First-principles data

Task: estimate the r²SCAN result for rhombohedral BaSb₃O₆ in R3̄.
Answer: hyperbolic bandwidth 0.00 eV, CIELAB chroma C*_ab 5, CIELAB lightness 40, CIELAB a* 5, b* (yellowness/blueness) -1.3 and total solar absorptance of a smooth, flat surface 84 %